compound & space group & system & functional & remark & pair binding energy (positive if bound) for Fermi level at the host's own trapped hole's level [eV] \\
\hline
beta-Ga2O3 & C2/m & F on O's site next to interstitial O & hybrid DFT (HSE06) & the host may rearrange around F_O–O_i(+2) & -0.18 \\